First-principles data

Q: What does MACE-MPA-0 (machine-learned potential) give for tetragonal WPt3 [I4/mmm, tetragonal]?
A: The unit cell volume (8 atoms) is 124.2 Å³.

Q: What does DFT-PBEsol give for rocksalt scandium(III) nitride?
A: The conventional cell volume (8 atoms) is 89.08 Å³.

Task: estimate the DFT-PBEsol result for rhombohedral lead(II) zirconate [R3c, rhombohedral] (remark: doubtful).
Answer: unit-cell volume (hexagonal axes, 30 atoms) 426.6 Å³

Q: What does PET-OMat-S (machine-learned potential) give for monoclinic Ni3Cu [C2/m, monoclinic]?
A: The unit cell volume is 87.85 Å³, the number of formula units Z is 2 and the volume per atom is 10.98 Å³.

Q: What does r2SCAN+U give for monoclinic K2Cu3As4O12 [C2/m, monoclinic]?
A: The conventional cell volume (Z = 2) is 588.0 Å³.

Q: What does DFT (r2SCAN) give for orthorhombic NaBaH3 [Imma, orthorhombic]?
A: The volume of the unit cell is 318.0 Å³ and the number of atoms in the cell is 20.

Task: estimate the DFT-PBEsol result for rhombohedral Ca2In4SO7 [R3m, rhombohedral].
Answer: conventional cell volume (hexagonal axes) 628.6 Å³ and number of atoms in the cell 42

Task: estimate the SevenNet-l3i5 (machine-learned potential) result for orthorhombic Fe2Ni [Fmmm, orthorhombic].
Answer: volume of the unit cell (Z = 4) 138.8 Å³

Task: estimate the MACE-MPA-0 (machine-learned potential) result for orthorhombic MnIrSi [Pnma, orthorhombic].
Answer: cell volume 168.0 Å³ and number of formula units Z 4

Task: estimate the r2SCAN+rVV10 result for orthorhombic thorium oxycarbonate [Pmma, orthorhombic].
Answer: conventional cell volume (Z = 2) 203.9 Å³

Task: estimate the DFT-PBEsol result for orthorhombic In2PAs [Pmn21, orthorhombic].
Answer: cell volume 213.7 Å³ and number of atoms in the cell 8

Q: What does PET-MAD-S 1.6 (machine-learned potential) give for orthorhombic Ta5Ga6 [Cmmm, orthorhombic]?
A: The unit cell volume is 353.6 Å³ and the number of formula units Z is 2.

Task: estimate the DFT (r2SCAN) result for orthorhombic EuMnPO [Pmc21, orthorhombic].
Answer: unit cell volume 160.8 Å³, number of formula units Z 2 and volume per atom 20.10 Å³

Task: estimate the PET-OMat-S (machine-learned potential) result for cubic Ti2MoAl [Fm-3m, cubic].
Answer: cell volume 256.4 Å³ and number of formula units Z 4

Task: estimate the GAM result for monoclinic ScGaAl8N10 [C2/m, monoclinic].
Answer: volume of the unit cell 356.2 Å³, number of atoms in the cell 40 and volume per atom 8.906 Å³

Q: What does DFT-PBEsol give for monoclinic TaNbAs2 [Cm, monoclinic]?
A: The unit cell volume (16 atoms) is 276.8 Å³.

Task: estimate the MACE-MPA-0 (machine-learned potential) result for monoclinic AlGaAs2 [Cm, monoclinic].
Answer: unit cell volume 378.2 Å³, number of formula units Z 4 and volume per atom 23.64 Å³

Q: What does DFT-PBEsol give for tetragonal LaPtNiSi2 [I4mm, tetragonal]?
A: The cell volume V is 170.4 Å³ and the number of atoms in the cell is 10.

Task: estimate the DFT (r2SCAN) result for In4P3Sb [R3m].
Answer: conventional cell volume (hexagonal axes) 671.2 Å³, number of formula units Z 3 and volume per atom 27.97 Å³

Task: estimate the DFT (r2SCAN) result for trigonal Ca9P [P-3m1, trigonal].
Answer: volume of the conventional unit cell (10 atoms) 412.8 Å³

Q: What does PET-OMat-S+D3(BJ) (machine-learned potential) give for rhombohedral BiInS3 [R3m, rhombohedral]?
A: The unit cell volume (hexagonal axes, 15 atoms) is 355.2 Å³ and the volume per atom is 23.68 Å³.

Q: What does DFT (r2SCAN) give for orthorhombic Ru3Al2Ge [Cmmm, orthorhombic]?
A: The volume of the unit cell (12 atoms) is 159.4 Å³.

Task: estimate the DFT-PBEsol result for anti-Ruddlesden–Popper Ba4As2O [I4/mmm].
Answer: unit cell volume (14 atoms) 454.9 Å³

Task: estimate the DFT-PBEsol result for monoclinic SrMg3SnN4 [Cm, monoclinic].
Answer: cell volume V (Z = 2) 253.3 Å³

Q: What does DFT-PBEsol give for 2H-elemental silicon?
A: The unit-cell volume is 80.23 Å³, the number of atoms in the cell is 4 and the volume per atom is 20.06 Å³.

Q: What does DFT-PBEsol give for triclinic ScInTiSiO7 [P1, triclinic]?
A: The cell volume V (Z = 1) is 138.1 Å³.

Task: estimate the r2SCAN+rVV10 result for orthorhombic TaNi2TeSe [Pnma, orthorhombic].
Answer: volume of the unit cell 369.4 Å³ and number of atoms in the cell 20

Task: estimate the DFT (r2SCAN) result for rhombohedral AlBN2 [R3m, rhombohedral].
Answer: unit cell volume (hexagonal axes) 98.43 Å³ and number of formula units Z 3

Task: estimate the DFT-PBEsol result for rhombohedral Zn7S4Se3 [R3m, rhombohedral].
Answer: cell volume V (hexagonal axes, 42 atoms) 863.7 Å³

Q: What does DFT-PBE give for rhombohedral TiTaCAl [R3m, rhombohedral]?
A: The cell volume (hexagonal axes) is 171.9 Å³, the number of atoms in the cell is 12 and the volume per atom is 14.32 Å³.

Q: What does TM give for hexagonal titanium aluminium carbide 312 [P63/mmc, hexagonal]?
A: The conventional cell volume is 150.8 Å³, the number of formula units Z is 2 and the volume per atom is 12.56 Å³.

Q: What does DFT-PBE give for NbV3Ni2B [Fd-3m]?
A: The cell volume is 1435 Å³ and the number of atoms in the cell is 112.